First-principles data

r²SCAN run on tetragonal BiGaPd₂Zr₂ in I4̄2d, No. 122, at 600 kelvin finished: κL = 3.6 W/(m K), lattice thermal conductivity without isotope scattering = 3.6 W/(m K), κL at 100 nm grain size = 2.3 W/(m K), phononic thermal diffusivity = 1.8 mm²/s, isochoric heat capacity Cv = 1.94 MJ/(m³ K), heat-capacity-weighted relative anharmonic linewidth (% of phonon frequency) = 1.3